Q: What does PBEsol give for the barium copper aluminum sulfide BaCu2AlS4 in I-42m, No. 121?
A: The volume is 20.2 Å³ per atom.